crystal  symmetry  case  method  remark  result
monoclinic BiOsO4  No. 14  -  HSE  -  calculated energy band gap 1.92 eV
interface of InAs1−xPx (x = 0.625) with InAs1−xPx (x = 0.875) (substrate: InP(001))  -  -  HSE06+SOC  -  ΔEc (InAs0.125P0.875 relative to InAs0.375P0.625) 0.115 eV; ΔEv (InAs0.375P0.625 relative to InAs0.125P0.875) 0.163 eV; calculated band gap of InAs0.375P0.625 0.956 eV; calculated band gap of InAs0.125P0.875 1.234 eV
tetragonal ordered Mg0.2Cd0.8S  No. 82  neutral Mg-site vacancy (VMg), magnesium-rich environment  r2SCAN+rVV10  -  net moment change 0.0 μB
monoclinic CrFePt2  No. 12  -  GGA-PBEsol  -  cell volume per atom 13.2 Å³ per atom
corundum (Al2O3)  -  Hf–C complex (HfAl–CAl)  PBE0  C_Al–Hf_Al(0) has rearranged away from the named sites  complex binding energy for C_Al⁻¹ + Hf_Al⁺¹ -> (C_Al-Hf_Al)⁰ (isolated defects minus complex) 1.98 eV
hexagonal TbPt2Sn  No. 194  -  r²SCAN  -  Drude plasma frequency 4.86 eV; RMS Fermi velocity 6.50 ×10⁵ m/s; ρ·λ 14.3 ×10⁻¹⁶ Ω m²; ħω_p,min 3.49 eV; maximum Drude plasma frequency 5.42 eV; product of resistivity and electron mean free path along the most favourable axis 12.0 ×10⁻¹⁶ Ω m²
monoclinic AgVF5  No. 15  -  r2SCAN+U  -  mass density 4.11 g/cc; energy relative to the most stable decomposition products -2 meV per atom
triclinic CaBi15Ti12O48  No. 1  -  r²SCAN  -  hole effective mass at 2° from the b axis 1.6 m0; hole eff. mass (2° from a) 5.1 m0
hexagonal Ti4ZnAlC2  No. 187  -  r²SCAN  -  average volume of titanium atoms by Bader partitioning 10.1 Å3; average volume of zinc atoms by Bader partitioning 21.7 Å3; average volume of aluminum atoms by Bader partitioning 22.4 Å3; average volume of carbon atoms by Bader partitioning 13.0 Å3
Nb4AuGaC2  P-6m2  -  r²SCAN  -  interband ε2 at 3 eV 15; interband ε2 at 5 eV 11
tetragonal Y2AuGa7  No. 99  -  r²SCAN  -  heat of formation -0.50 eV/atom
tetragonal YRuPdGe2  No. 119  -  r²SCAN  metallic, and in good metals electrons carry most of the heat  ratio of bulk modulus to shear modulus 2.05; longitudinal elastic wave velocity (vl) 5.27 km/s; vt 2.86 km/s; Debye velocity 3.20 km/s; characteristic Debye temperature Θ 365 K; theoretical minimum κL 0.90 W/(m K)